Simulation summary

| formula | space group | functional | volume of the unit cell (hexagonal axes, 12 atoms) [Å³] |
|---|---|---|---|
| SnGeTe2 | R3m | r2SCAN+rVV10 | 353.8 |